{"formula": "Co2SrGe2", "sg": "I4/mmm", "xc": "DFT-r2SCAN", "ΔHf [eV per atom]": -0.4}
{"formula": "ordered Ti0.25Hf0.25Zr0.5", "sg": "P4/mmm", "xc": "PET-OMat-S (machine-learned potential)", "ΔHf [eV per atom]": 0.1}
{"formula": "ZnPt2Ca2", "sg": "Immm", "xc": "DFT-r2SCAN", "ΔHf [eV per atom]": -1.0}
{"formula": "BiLa2Na2Cl5", "sg": "I4/mmm", "xc": "r2SCAN+D3(BJ)", "ΔHf [eV per atom]": -2.0}